Calculated properties

With r2SCAN, we obtain for Ge$_{19}$P$_4$Br$_4$ clathrate a phosphorus electric field gradient (V$_{zz}$) of -0.029 ×10²¹ V/m² and an EFG asymmetry parameter η at the P site of 0.00.